Computed values

Q: What does DFT (PBEsol) give for Ba2MgReO6 in Fm-3m?
A: The cell volume V is 520.2 Å³ and the number of formula units Z is 4.

Q: What does HISS give for KNa<sub>2</sub>NiO<sub>2</sub> in #139?
A: The unit cell volume is 194.6 Å³ and the number of formula units Z is 2.

Q: What does optB88-vdW give for HgInGaTe4 in C2?
A: The cell volume V is 486.0 Å³, the number of formula units Z is 2 and the volume per atom is 34.71 Å³.

Task: estimate the rVV10 result for lithium borohydride (LiBH<sub>4</sub>) in #62.
Answer: conventional cell volume (Z = 4) 198.7 Å³

Task: estimate the optB88-vdW result for GeSc4Te7 in P-3m1.
Answer: cell volume V 359.1 Å³, number of formula units Z 1 and volume per atom 29.93 Å³

Task: estimate the r2SCAN+U result for PdGe<sub>7</sub>V<sub>16</sub>O<sub>48</sub> in #2.
Answer: unit cell volume (Z = 1) 733.0 Å³

Task: estimate the r2SCAN+rVV10 result for cubic perovskite strontium metasilicate.
Answer: cell volume 48.60 Å³ and number of formula units Z 1

Q: What does DFT-LDA give for orthorhombic iron disulfide?
A: The conventional cell volume is 77.22 Å³ and the number of formula units Z is 2.

Task: estimate the DFT-LDA result for tantalum disilicide (TaSi<sub>2</sub>) in #62.
Answer: cell volume V 177.5 Å³ and number of formula units Z 4

Task: estimate the PET-OMAD-S (machine-learned potential) result for ReAlGe in #129.
Answer: unit cell volume 85.54 Å³, number of formula units Z 2 and volume per atom 14.26 Å³

Q: What does AM05 give for NbWTa<sub>2</sub>Ge<sub>8</sub> in #47?
A: The unit cell volume is 188.2 Å³, the number of formula units Z is 1 and the volume per atom is 15.69 Å³.

Q: What does SevenNet-l3i5 (machine-learned potential) give for BiNbSe<sub>4</sub> in #52?
A: The cell volume V (Z = 4) is 676.5 Å³.

Q: What does DFT (PBEsol) give for iron antimonate (FeSbO<sub>4</sub>) in #65 (remark: doubtful: it relaxed to a cell whose proportions differ from the given one's by over 8%)?
A: The unit cell volume is 133.8 Å³ and the number of formula units Z is 2.

Task: estimate the DFT-LDA result for SrPdAl<sub>3</sub> in #107.
Answer: unit cell volume 200.2 Å³ and number of formula units Z 2

Q: What does PET-OMat-S (machine-learned potential) give for ordered Ga<sub>2.5</sub>Al<sub>0.5</sub>N<sub>2</sub>As in #156?
A: The cell volume V (12 atoms) is 179.1 Å³.

Task: estimate the r2SCAN+U result for Sc<sub>3</sub>MoO<sub>6</sub> in #148.
Answer: cell volume V (hexagonal axes) 723.6 Å³ and number of atoms in the cell 60